DFT results

Mo2RhCo (Pmmm), +3.6% uniaxial strain along [001] | PET-MAD-S 1.6 (machine-learned potential) | atomic volume: 13.9 Å³ per atom
CaSb (P63/mmc), +1.5% biaxial strain in the (0001) plane | GGA-PBEsol (remark: doubtful: the k-mesh, or the interpolation on it, may be too coarse) | atomic volume: 32.4 Å³ per atom
Sn4ZrS9Te (P3m1) | BEEF-vdW | atomic volume: 26.3 Å³ per atom
ScInCO (R-3m) | GGA-PBEsol | atomic volume: 13.7 Å³ per atom